* rock salt CsCl: SevenNet-l3i5 (machine-learned potential) unit cell volume 359.3 Å³, number of atoms in the cell 8, volume per atom 44.91 Å³
* Al1 Ge1 K1 O4 in P31c: r²SCAN cell volume V (Z = 2) 214.9 Å³, volume per atom 15.35 Å³
* ScMoN2 in Pmm2: PET-MAD-S 1.6 (machine-learned potential) unit cell volume 42.44 Å³, number of formula units Z 1
* Al4 Ir3 Pt1 in P2/m: r²SCAN unit-cell volume (Z = 1) 111.9 Å³
* Hf1 O8 Ti3 in Immm: PBE cell volume V 536.9 Å³, number of formula units Z 4, volume per atom 11.19 Å³
* Na2 Ni3 O7 in P-1: r2SCAN+U unit cell volume 257.5 Å³, number of atoms in the cell 24
* Ti4Nb13 in I4/m: r²SCAN volume of the conventional unit cell 605.5 Å³, number of formula units Z 2
* YIr3AlB in P63/mmc: r²SCAN cell volume V (Z = 2) 183.1 Å³
* Ca1 Mg3 N6 Sb2 in P1: PET-OMat-S (machine-learned potential) unit-cell volume 177.3 Å³, number of atoms in the cell 12, volume per atom 14.78 Å³
* Co1 Ti2 Zr1 in Cmcm: PBEsol unit cell volume 260.8 Å³, number of atoms in the cell 16, volume per atom 16.30 Å³
* As2 Cr1 in Pnnm: LDA (remark: not the ground state) unit cell volume 96.56 Å³, number of atoms in the cell 6
* Li8 Ni15 O27 Sn4 in P1: r2SCAN+U cell volume 513.5 Å³, number of atoms in the cell 54
* CuAl6 in C2/m: MACE-MPA-0 (machine-learned potential) unit-cell volume 219.9 Å³, number of formula units Z 2
* Sn5 Sr1 Zn1 in C2/m: r²SCAN unit cell volume 863.0 Å³, number of formula units Z 4
* Cu5Sn in R32: r²SCAN unit-cell volume (hexagonal axes) 237.2 Å³, number of formula units Z 3
* Rb3Ti3P7S25 in P63: r2SCAN+rVV10 volume of the unit cell 1979 Å³, number of formula units Z 2
* Cd2STe in P4/mmm: PET-OMat-S (machine-learned potential) unit cell volume 100.5 Å³, number of atoms in the cell 4
* VN2 in I4/mcm: r²SCAN volume of the unit cell (Z = 4) 91.08 Å³
* F5 Na1 O1 Rb2 Ti1 in I4mm: r2SCAN+D3(BJ) unit cell volume (20 atoms) 298.0 Å³, volume per atom 14.90 Å³
* S1 Se1 Ti1 in P21/m: r2SCAN+rVV10 conventional cell volume (6 atoms) 124.9 Å³
* Bi2 O4 Sr1 in P42/mbc: r2SCAN+rVV10 unit cell volume (28 atoms) 598.9 Å³, volume per atom 21.39 Å³
* B4 Ca1 Re1 in Pbam: r²SCAN volume of the conventional unit cell (24 atoms) 247.4 Å³
* ReMn5Pt2 in P4/mmm: SevenNet-l3i5 (machine-learned potential) (remark: doubtful: it relaxed to a cell whose proportions differ from the given one's by over 8%) conventional cell volume (8 atoms) 109.5 Å³
* TiCuZnGe in Pmmm: HSE06 unit cell volume (4 atoms) 57.19 Å³
* MnPtTe in R3m: PBEsol conventional cell volume (hexagonal axes) 182.0 Å³, number of atoms in the cell 9
* InHgF3 in Pm-3m: PBEsol conventional cell volume 92.09 Å³, number of atoms in the cell 5, volume per atom 18.42 Å³
* Ni3Pt in Pmm2: r²SCAN volume of the unit cell (Z = 1) 48.00 Å³
* VSnS3Se in P3m1: PBE+D3(BJ) cell volume (Z = 1) 121.7 Å³, volume per atom 20.29 Å³
* Cu1 Pd9 Sn2 in P4/mmm: PET-OMat-S (machine-learned potential) unit cell volume (12 atoms) 190.1 Å³
* Cd1 Ce1 Cs1 Se3 in Cmcm: revTPSS unit cell volume (24 atoms) 810.2 Å³
* Cd1 Fe1 S1 Se1 in Cm: PBEsol volume of the unit cell 181.8 Å³, number of atoms in the cell 8
* rhombohedral Se in R-3: HSE06+D3 unit cell volume (hexagonal axes) 533.5 Å³, number of atoms in the cell 18